Simulation summary

DFT (r2SCAN) predicts that a-(HfO2)0.682(Al2O3)0.176(ZrO2)0.141 (remark: a learned potential made the glass) has an ε(0) of 16.431.